{"compound": "Zr3Rh2Pt", "space_group": "P4/mmm", "method": "DFT (PBEsol)", "cell volume V (Z = 1) [Å³]": 105.3, "volume per atom [Å³]": 17.55}